First-principles data

According to r2SCAN+rVV10 with HSE06 band edges, H_Te in sphalerite ZnTe has a unpaired electrons (charge +1) of 0.00, a unpaired electrons (charge -1) of 0.00, a unpaired electrons (charge -2) of 1 and a unpaired electrons (charge -3) of 0.00.
According to r2SCAN+rVV10, Cs₂B₁₂I₁₂ [R-3] has an elastic constant (C11) of 16.4 GPa, an elastic constant (C12) of 9.5 GPa, an elastic constant (C13) of 7.7 GPa, an elastic constant (C33) of 13.5 GPa, an elastic constant (C44) of 5.7 GPa and an elastic constant (C14) of -1.3 GPa.
At the r2SCAN+U level, Ca2MnTaO6 [P-1] shows a hole mass (at 14° from a) of 3.3 m_e, a hole mass (at 2° from the normal to the ab plane) of 8.3 m_e and a hole mass (at 14° from the normal to the ac plane) of 21 m_e.
At the G0W0 from r2SCAN level, α-Sr₂VO₄ (start: r²SCAN) shows a splitting of the conduction edge between the spins by G0W0 from r2SCAN of 0.00 eV and a splitting of the valence edge between the spins by G0W0 from r2SCAN of 0.00 eV.
According to r2SCAN+rVV10, C₁₀H₆N₂O₄ [P-1] has an electron mass (at 12° from the normal to the ab plane) of 6.0 m_e, an electron mass (at 21° from a) of 13 m_e and an electron mass (at 22° from b) of 19 m_e.
At the r2SCAN level, Sr₂PbV₂O₈ [R3m] shows an energy above hull of 4 meV/atom, a cohesive energy of 5.73 eV/atom, a density of 5.50 g/cm³ and a formation energy with spin-orbit coupling of -2.744 eV/atom.
At the r2SCAN+rVV10 level, Mg₄TeSe₂S [P-4m2] shows a hydrostatic bulk modulus of 49.2 GPa.
At the r2SCAN level, ZnS [P3m1] (at 600 K) shows a cubic forces at classical thermal displacements percent of harmonic of 29, a four phonon percent of heat carrying phonons scattering of 31 and a tunnelling percent of conductivity of 4.
According to r2SCAN, spinel CuCr₂Se₄ has a mean Bader charge (Cu) of 0.50 e, a mean Bader charge (Cr) of 1.24 e and a mean Bader charge (Se) of -0.74 e.
According to r2SCAN, Mn₃Fe₁₃ [Amm2] has a density of 7.65 g/cm³, an energy above competing phases of 76 meV/atom, a cohesive energy of 4.32 eV/atom and a states at Fermi level of 0.73 per eV per atom.
According to HSE06 + SOC, holes in CaAl2C2 [P-3m1] has a Seebeck coefficient at 300 K (doping 1e+18 per cm³) of 569 μV/K, a Seebeck coefficient at 300 K (doping 1e+19 per cm³) of 373 μV/K, a Seebeck coefficient at 300 K (doping 1e+20 per cm³) of 195 μV/K and a Seebeck coefficient at 300 K (doping 1e+21 per cm³) of 77 μV/K.
According to r2SCAN with HSE06 band edges, O_N in Mg₃MoN₄ [Pmn2₁] (site 4b at 0.23 0.68 0.6) (remark: further charges may be stable) has a unpaired electrons (charge +1) of 0.00 and a unpaired electrons (charge 0) of 1.
According to r2SCAN+rVV10 shifted to the HSE06 gap, CsRbSe [Pnma] has a refractive index at long wavelengths of 1.95, an electronic permittivity of 3.81, a refractive index at 589 nm of 2.05, a birefringence at long wavelengths of 0.020, a birefringence at 589 nm of 0.027 and a Abbe number of 12.
At the r2SCAN+rVV10 shifted to the HSE06 gap level, Li₂Pd(OH)₆·2H₂O [P2₁/c] shows an onset of direct absorption at 1 per μm of 4.24 eV, a theoretical onset above band gap of 0.13 eV, an onset of direct absorption at 10 per μm of 4.76 eV, a direct absorption at 589 nm of 0.00 per μm and an efficiency of an ideal solar cell 0.5 μm thick by direct absorption of 0.0 %.
According to r2SCAN + SOC, LuHCl [R-3m] (remark: The undoped crystal's own electrons and holes change the coefficient by 10 μV/K or more up to 10²⁰ per cm³ at 300 K, up to 10²⁰ at 600 K and up to 10²⁰ at 900 K, and the second set's often at heavier doping and lower temperature too. Those values, of which some even have their sign reversed, hang on the overlap, and on giving electrons and holes the same relaxation time. r2SCAN can close a real gap. HSE06 gives these bands no gap) has a undoped carriers of each sign (300 K) of 5.6e+20 per cm³, a undoped carriers of each sign (600 K) of 5.8e+20 per cm³ and a undoped carriers of each sign (900 K) of 6.2e+20 per cm³.
According to r2SCAN+U, K2MoCl2F4 [C2/m] has a mean electron mass of 19.00 m_e.
According to r2SCAN-L, ScHfNi [P4/nmm] has a density of states within about 0.2 eV of the Fermi level of 0.932 states/eV per atom.
According to r2SCAN, BaAg9In4 [I4/mcm] has a states at the Fermi level per eV per atom of its element (Ba 5d) of 0.67, a states at the Fermi level per eV per atom of its element (Ag 4d) of 0.062, a states at the Fermi level per eV per atom of its element (In 5s) of 0.084 and a states at the Fermi level per eV per atom of its element (In 5p) of 0.87.
According to r2SCAN, RaPdF₆ [R-3m] (remark: doubtful) has a mean electron mass of 1.92 m_e.
According to r2SCAN, Y₅Si₄ [Pnma] (remark: the magnetic order is undecided) has a net moment of 0.26 μB/atom.
According to r2SCAN, HfTiAuIn [P4mm] has a states at the Fermi level of 0.71 per eV per atom.
According to r2SCAN with HSE06 band edges, N_Br in Li₆NBr₃ [Ibca] (site 8e at 0 0.25 0.14, in the growth that favours it most) (remark: further charges may be stable) has a formation energy with Fermi level at valence band top (charge 0) of 3.54 eV, a formation energy with Fermi level at valence band top (charge -1) of 4.58 eV and a formation energy with Fermi level at valence band top (charge -2) of 7.01 eV.
According to r2SCAN, the 119Sn Mössbauer spectrum of Mg3SnN [Pm-3m] has an isomer shift against CaSnO3 or SnO2 (Sn) of 2.04 mm/s and a quadrupole splitting (Sn) of 0.00 mm/s.
At the HSE06 level, Be2GeSiP4 [I-4] shows a theoretical least direct gap of 1.93 eV and a theoretical band gap with spin-orbit coupling of 1.54 eV.
At the r2SCAN level, Mg₃Si₂ [P4₃2₁2] shows a states at the Fermi level of 0.26 per eV per atom.
According to r2SCAN, Ti₃TaN₄ [Pm-3m] (at 600 K) has a cubic forces at classical thermal displacements percent of harmonic of 19, a four phonon percent of heat carrying phonons scattering of 33 and a tunnelling percent of conductivity of 4.
According to BEEF-vdW, HfZrTiSSe₅ [P1] has an energy of mixing from Hf2ZrSSe5 and ZrTi2SSe5 in the Cm structure of 5.698 meV/atom.
At the PET-OMAD-S (machine-learned potential) level, NbW2CN2 [Amm2] shows a shear modulus (Hill average) of 204.1 GPa, a Young's modulus (Hill average) of 512.6 GPa and a Poisson's ratio (Hill average) of 0.256.
At the PBEsol level, Ga_Si (site 6 of 9) in Sn₂Si₉C [P3m1] (1 in 27) shows a substitution energy of 0.11 eV.
According to r2SCAN, Hf2TiInC [P4/mmm] has a unscreened plasma energy of free electrons of 3.04 eV, a lowest plasmon of 16.22 eV, a sunlight absorbed by an opaque piece of 53 %, a daylight through a 10 nm film of 23 %, a width of hyperbolic range of 0.00 eV and a mean interband ε2 from 800 to 2500 nm of 19.
At the r2SCAN level, recoil-free γ-ray resonance absorption by antimony-121 in Li₄Fe₃Sb(PO₄)₄ [P1] shows an isomer shift against InSb (Sb) of -7.13 mm/s, a quadrupole coupling (Sb) of 22.25 mm/s, a field gradient Vzz (Sb) of -50.7 ×10²¹ V/m² and a field gradient's asymmetry (Sb) of 0.57.
At the r2SCAN level, Sc₄MgCuGa₂ [R-3m] shows a volume of 19.0 Å³/atom.